- LaCo6Sn4 (P-6m2): r2SCAN + spin-orbit coupling spin magnetisation 0.54 T
- KLu5S8 (C2/m): r2SCAN+rVV10 shifted to the HSE06 gap onset of direct absorption at 1 per μm 3.33 eV, theoretical onset above band gap 0.39 eV, onset of direct absorption at 10 per μm 3.94 eV, direct absorption at 589 nm 0.00 per μm, efficiency of an ideal solar cell 0.5 μm thick by direct absorption 1.7 %
- BaYB12 (P4/mmm): DFT (r2SCAN) bulk modulus 166 GPa
- α-quartz-type FePO4 (P3121): r2SCAN+U mean Bader basin volume (Fe) 9.8 Å³, mean Bader basin volume (P) 2.8 Å³, mean Bader basin volume (O) 17.6 Å³
- Lu0.5Zr0.5O1.5N0.17–Ge interface: DFT (r2SCAN) (remark: a learned potential made the glass; this method failed its lab check) insulator density 7.410 g/cm³, insulator's optical permittivity 4.453
- Au2GeLaSi (I4mm): DFT (r2SCAN) quadrupole coupling size (Ge) 15.7 MHz, highest NQR line (Ge) 2.62 MHz, field gradient's asymmetry (Si) 0.00
- Sr2YScPt4Zn2 (C222): r2SCAN+SOC volume 22.0 Å³/atom
- Li2MnO8P2V (P21/m), temperature: 300, mass of: Li, mass: 1.0: Boltzmann equation in r2SCAN, with Li's mass set to 1 (remark: without scattering by spins) mean lattice thermal conductivity at 300 K by the Boltzmann equation in r2SCAN, with one element's mass changed 4.68 W/(m K), lattice thermal conductivity in its best direction at 300 K by the Boltzmann equation in r2SCAN, with one element's mass changed 5.28 W/(m K), lattice thermal conductivity in its worst direction at 300 K by the Boltzmann equation in r2SCAN, with one element's mass changed 3.83 W/(m K), ratio of the best direction's lattice thermal conductivity to the worst's at 300 K by the Boltzmann equation in r2SCAN, with one element's mass changed 1.38, mean lattice thermal conductivity with one isotope of each element at 300 K by the Boltzmann equation in r2SCAN, with one element's mass changed 4.68 W/(m K), lattice thermal conductivity along a at 300 K by the Boltzmann equation in r2SCAN, with one element's mass changed 4.92 W/(m K)
- Ac2Cs2Se6U (C2/m): hybrid DFT (HSE06) theoretical band gap 2.53 eV
- (01-12) BeHfO3 surface (R-3c): DFT (r2SCAN) surface ionization energy 7.69 eV
- barium manganese tantalate (P-3m1): r2SCAN+U bulk modulus 147 GPa
- Ag2CuTe4V (P-42m): DFT-LDA volume 26.9 Å³/atom
- Cu2GeHgSe2Te2 (C2), V_Se, in the growth limit that most favours this defect: r2SCAN+rVV10 with HSE06 band edges formation energy with Fermi level in mid gap 1.13 eV
- As4Ca3Rh2 (C2/m): DFT (r2SCAN) colour CIELAB (L*) 76, colour CIELAB (a*) 1, colour CIELAB (b*) 4, colour CIELAB (C*) 4
- Ce3CuGeS7 (P63): DFT (r2SCAN) band centre from the valence band top (filled shells, Ge 4s) -11.09 eV, electrons per atom (filled shells, Ge 4p) 2.1, electrons per atom (filled shells, S 3p) 4.6, band centre from the valence band top (filled shells, S 3p) -3.40 eV
- GeIrLu (Pnma): DFT (r2SCAN) colour CIELAB (L*) 71, colour CIELAB (a*) 0.00, colour CIELAB (b*) 0.00, colour CIELAB (C*) 0.00
- CaMn3V4O12 (Im-3): DFT (PBEsol) phonon-limited resistivity at 300 K 86.0 μΩ cm
- Al2As3Ga (I-4m2), uniaxial [001] strain of +1%: PBE0 theoretical band gap 2.71 eV
- AlInAs2(112) [zincblende (110)] covered by cubic CdS(110), lattice match 2: r2SCAN+rVV10 (remark: not checked against measurements) valence offset (film less substrate) -1.10 eV, conduction offset (film less substrate) -0.72 eV
- AgAlGaNaO4 (P2/m): r2SCAN+rVV10 net moment 0.00 μB/atom
- Ba2NpRhS6 (C2/m): DFT (r2SCAN) hole mass (at 16° from [10−1]) 3.2 m_e, hole mass (along b) 3.8 m_e, hole mass (at 17° from [101]) 9.9 m_e
- Bi2OSr4 (P21/m): r2SCAN + spin-orbit coupling (remark: The undoped crystal's own electrons and holes change the coefficient by 10 μV/K or more up to 10¹⁹ per cm³ at 600 K and up to 10²⁰ at 900 K, and the second set's often at heavier doping and lower temperature too. Those values, of which some even have their sign reversed, hang on the gap, and on giving electrons and holes the same relaxation time. r2SCAN usually makes a gap too narrow. HSE06 gives these bands a gap of 0.14 eV) undoped Seebeck coefficient with scattering by density of states (300 K) -296 μV/K, undoped Seebeck coefficient with scattering by density of states (600 K) -168 μV/K, undoped Seebeck coefficient with scattering by density of states (900 K) -121 μV/K
- V2W (P-3m1): DFT (r2SCAN) colour CIELAB (L*) 80, colour CIELAB (a*) 0.00, colour CIELAB (b*) 1, colour CIELAB (C*) 1
- Y3Pd2Ga3Ge (P-62m): DFT (r2SCAN) field gradient Vzz (Ga) -9.14 ×10²¹ V/m², field gradient's asymmetry (Ga) 0.43, quadrupole coupling size (Ga) 37.8 MHz, highest NQR line (Ga) 19.5 MHz, field gradient Vzz (Ge) 4.06 ×10²¹ V/m², field gradient's asymmetry (Ge) 0.00
- F6LiPu (R-3): DFT (r2SCAN) energy above hull 0.0 meV/atom, cohesive energy 4.64 eV/atom, density 5.50 g/cm³, formation energy with spin-orbit coupling -3.427 eV/atom
- beryllium molybdate (I-4): DFT (r2SCAN) volume 19.1 Å³/atom
- Ir2LaTaZr (I-4m2): DFT (r2SCAN) states at the Fermi level per eV per atom of its element (La 5d) 0.76, states at the Fermi level per eV per atom of its element (La 4f) 0.066, states at the Fermi level per eV per atom of its element (Zr 4d) 0.49, states at the Fermi level per eV per atom of its element (Ta 5d) 0.59, states at the Fermi level per eV per atom of its element (Ir 5d) 0.18
- Cs2BaCu2Cl6 (C2/m): r2SCAN+rVV10 quadrupole coupling size (Ba) 40.2 MHz, highest NQR line (Ba) 20.1 MHz, field gradient Vzz (Cu) 11.8 ×10²¹ V/m², field gradient's asymmetry (Cu) 0.04, quadrupole coupling size (Cu) 62.6 MHz, highest NQR line (Cu) 31.3 MHz
- AuBaMg3 (Pm-3m): DFT (r2SCAN) nearest neighbours (Mg–Au) 2.62 Å, nearest neighbours (Ba–Mg) 3.70 Å
- Ba2KO5U (Immm): hybrid DFT (HSE06) theoretical band gap 3.41 eV
- Fe2Zr3 (P4/mmm): DFT (r2SCAN) largest spin moment within a sphere 1.66 μB
- LiO (P42/mnm): DFT (PBEsol) lowest optical phonon at the zone centre (negative if imaginary) 97.42 cm⁻¹